First-principles data

| Crystal | Space group | Functional | Result |
|---|---|---|---|
| Bi<sub>2</sub>InN<sub>3</sub> | Immm | GGA-PBEsol | volume of the unit cell (Z = 2) 183.1 Å³; volume per atom 15.26 Å³ |
| BaMgPF | P4/nmm | LDA | volume of the unit cell 166.9 Å³; number of atoms in the cell 8 |
| Ba<sub>2</sub>MnCl<sub>6</sub> | Fm-3m | r2SCAN+U | volume of the unit cell 934.6 Å³; number of formula units Z 4 |
| VAuAl | Cmcm | GGA-PBEsol | volume of the unit cell 180.7 Å³; number of formula units Z 4 |
| Sn2Si3Ge5 | C2 | r²SCAN | volume of the unit cell 478.3 Å³; number of atoms in the cell 20 |
| Ta<sub>2</sub>HfNbCo<sub>6</sub>Ge<sub>2</sub> | P3m1 | optB88-vdW | volume of the unit cell 160.0 Å³; number of formula units Z 1; volume per atom 13.33 Å³ |
| FeSb<sub>2</sub>O<sub>6</sub> | P4<sub>2</sub>/mnm | PET-OMat-S (machine-learned potential) | volume of the unit cell (Z = 2) 214.5 Å³ |
| yttrium chromate(V) | I4<sub>1</sub>/amd | GGA-PBE | volume of the unit cell 322.8 Å³; number of formula units Z 4 |